GFN1-xTB (tight binding) gives Ge2SiC (R-3m) a unit cell volume (hexagonal axes) of 453.8 Å³ and a number of atoms in the cell of 24.

PET-OMat-S (machine-learned potential) gives Ir12Co2Ni (I4/m) a cell volume of 414.7 Å³, a number of atoms in the cell of 30 and a volume per atom of 13.82 Å³.

PBE+D3(BJ) gives silver indium telluride (AgInTe2) (P-4m2) a unit cell volume of 133.8 Å³, a number of formula units Z of 1 and a volume per atom of 33.44 Å³.

r²SCAN predicts that Zr2Os3Ir (R-3m) has a volume of the unit cell (hexagonal axes, Z = 3) of 302.0 Å³.

r²SCAN+rVV10 gives LiOH·H2O (Pmc2_1) a unit cell volume (Z = 2) of 88.68 Å³.

r²SCAN+D3(BJ)-ATM predicts that Ti6CN2 (P4_2/mnm) has a unit cell volume of 223.7 Å³, a number of formula units Z of 2 and a volume per atom of 12.43 Å³.

HSE06+D3 predicts that SbF3 (Ama2) (remark: doubtful: two programs disagree under rev-vdW-DF2) has a volume of the conventional unit cell of 264.0 Å³ and a number of atoms in the cell of 16.

r²SCAN+rVV10 predicts that C7H10O5 (P1) (remark: doubtful) has a conventional cell volume of 181.8 Å³ and a number of formula units Z of 1.

GGA-PBEsol gives half-Heusler LiGaSi (remark: doubtful) a volume of the conventional unit cell (Z = 4) of 201.4 Å³.

PET-OMat-S (machine-learned potential) gives beta-BaZrF6 a cell volume (32 atoms) of 500.2 Å³.

r²SCAN predicts that iron aluminum silicide (Fe13Al4Si9) (P4/m) has a cell volume V (Z = 1) of 273.3 Å³.

r²SCAN gives intermetallic HoRh2 (Fd-3m) a unit cell volume (24 atoms) of 415.2 Å³.

PET-MAD-S 1.6 (machine-learned potential) predicts that HgCd4SSe4 (R3m) has a volume of the conventional unit cell (hexagonal axes) of 849.2 Å³ and a number of formula units Z of 3.

HSE predicts that Ta2Mo2GeSi (P4mm) has a cell volume of 94.60 Å³ and a number of atoms in the cell of 6.

r²SCAN+D3(BJ) predicts that C14H20CuF12N2O2 (P2/c) has a unit cell volume (102 atoms) of 972.6 Å³.

LDA gives ZrGeO4 (I-4m2) a unit cell volume (Z = 2) of 145.9 Å³.

rev-vdW-DF2 gives AlB2Sb3 (Fmm2) a cell volume (Z = 4) of 603.5 Å³.

r²SCAN gives Ba3AlO4F (I4/mcm) a unit cell volume of 601.7 Å³ and a number of atoms in the cell of 36.

SevenNet-l3i5 (machine-learned potential) predicts that copper bismuth bromide (CuBiBr4) (Cmmm) (remark: doubtful: it relaxed to a cell whose proportions differ from the given one's by over 8%) has a cell volume V of 425.1 Å³ and a number of formula units Z of 2.

r²SCAN-L predicts that Ni4CuAgAl2 (Cmmm) has a volume of the unit cell of 195.2 Å³ and a number of formula units Z of 2.

GGA-PBEsol predicts that alpha-BaHfP2O8 has a cell volume of 355.1 Å³ and a number of formula units Z of 2.

OFR2 gives Hg3ZnS2Te2 (P3m1) a unit cell volume (8 atoms) of 227.3 Å³.

GGA-PBEsol gives MnIr2Al4 (R-3m) a cell volume (hexagonal axes, 21 atoms) of 308.6 Å³ and a volume per atom of 14.69 Å³.

PET-OMat-S (machine-learned potential) gives MnNbO4 (Cmmm) (remark: not the ground state) a volume of the unit cell (12 atoms) of 143.8 Å³ and a volume per atom of 11.98 Å³.